[r2SCAN+rVV10] Ba2SbO4 (space group I4/mmm): unit cell volume = 238.6 Å³, number of atoms in the cell = 14
[MS2] IrSn2 (space group Fm-3m): cell volume V (12 atoms) = 259.9 Å³
[r2SCAN+rVV10] KHBr2 (space group Pnma): unit cell volume (Z = 4) = 448.0 Å³
[r2SCAN+D4] MoWSe2S2 (space group P-6m2): cell volume V = 116.6 Å³, number of atoms in the cell = 6
[rev-vdW-DF2] GaMg2Ge (space group R3m): cell volume V (hexagonal axes, 12 atoms) = 257.8 Å³
[r2SCAN] ordered Sn0.75Si0.25O2 (space group Immm): volume of the conventional unit cell (24 atoms) = 264.3 Å³
[PET-OMat-S (machine-learned potential)] GaIn2AsSb2 (space group P3m1): unit-cell volume (6 atoms) = 192.1 Å³
[r2SCAN] Re2La3N7 (space group I4/mmm): cell volume V (24 atoms) = 318.5 Å³
[r2SCAN] TaSi2P2 (space group R3m): volume of the conventional unit cell (hexagonal axes, 15 atoms) = 288.2 Å³
[r2SCAN+rVV10] InCl3 (space group R-3c): unit cell volume (hexagonal axes) = 577.4 Å³, number of formula units Z = 6
[PBEsol] Cu2NaP (space group C2/m): cell volume (16 atoms) = 272.0 Å³, volume per atom = 17.00 Å³
[PBEsol] ZrBaO3 (space group I4/mcm): conventional cell volume = 291.5 Å³, number of formula units Z = 4
[SCAN] AlGaP2 (space group P-4m2): cell volume V = 81.39 Å³, number of formula units Z = 1
[MACE-MPA-0 (machine-learned potential)] chalcopyrite AlAgTe2: unit cell volume (16 atoms) = 506.9 Å³
[PBEsol] Cr2MoWN4 (space group P2/m): unit cell volume = 71.30 Å³, number of atoms in the cell = 8
[PBE+SOC] CuPt-ordered InP0.5As0.5 (space group R3m): unit cell volume (hexagonal axes, 12 atoms) = 335.8 Å³
[BEEF-vdW] AlTi3C (space group Pm-3m): volume of the conventional unit cell (5 atoms) = 72.90 Å³
[SCAN] InAuHf (space group F-43m): volume of the conventional unit cell (12 atoms) = 259.1 Å³
[PBEsol] La2GaAl2Ge (space group P-6m2): volume of the unit cell (Z = 1) = 139.6 Å³
[r2SCAN] ZrCa6S8 (space group Fm-3m): unit-cell volume = 1447 Å³, number of formula units Z = 4
[optB86b-vdW] Sn2CaP2 (space group P63/mmc): unit cell volume = 284.6 Å³, number of atoms in the cell = 10
[LDA] Sc2AuIn (space group P4/mmm): volume of the conventional unit cell = 78.06 Å³, number of atoms in the cell = 4
[vdW-DF3-opt1] LaBaN (space group P4/nmm): unit cell volume = 181.0 Å³, number of atoms in the cell = 6, volume per atom = 30.16 Å³
[SevenNet-l3i5 (machine-learned potential)] HfTiNbC3 (space group I4mm): volume of the unit cell (Z = 2) = 138.0 Å³, volume per atom = 11.50 Å³
[HSE06] KAlS2 (space group Ama2): unit-cell volume = 486.7 Å³, number of atoms in the cell = 16
[optB88-vdW] Nb2SnC MAX phase (space group P63/mmc): volume of the unit cell (Z = 2) = 128.6 Å³
[PET-OMAD-S (machine-learned potential)] ordered InP0.625As0.375 (space group Pm): cell volume V = 422.8 Å³, number of atoms in the cell = 16
[r2SCAN] NpAg3Se4 (space group C2/m): conventional cell volume (Z = 2) = 368.5 Å³, volume per atom = 23.03 Å³
[PBE+D3] Bi2Te3 (space group R-3m): unit cell volume (hexagonal axes, 15 atoms) = 527.1 Å³
[PBEsol] Be3CdSe2Te2 (space group R3m): cell volume V (hexagonal axes, 24 atoms) = 529.7 Å³
[PBE] W6C5 (space group C2/m): unit cell volume (Z = 2) = 241.0 Å³
[r2SCAN] Al4PbO7 (space group Pmn21): unit cell volume = 325.0 Å³, number of formula units Z = 2